DFT results

Crystal	Space group	System	Theory	Remark	Result
Y4AlSi4	C2/m, no. 12	-	DFT (r2SCAN)	metallic, and in good metals electrons carry most of the heat	B/G 1.42; longitudinal wave velocity 6.40 km/s; transverse acoustic velocity 3.86 km/s; average speed of sound 4.27 km/s; θ_Debye 461 K; minimum lattice thermal conductivity 1.0 W/mK
Ga4Pb	I4/m	on the lattice of Al4Pb	hybrid DFT (HSE06)	without LO-TO splitting	top zone-centre optical mode 140 cm⁻¹
Ca2Fe7O11	C2/m	(11-1) surface, ending in CaFeO2 over O, from the bulk band edges	DFT (r2SCAN)	-	conduction band minimum below the vacuum level 2.38 eV
CdGaON	Pmc21	-	DFT (r2SCAN)	-	magnetic moment 0.00 μB per atom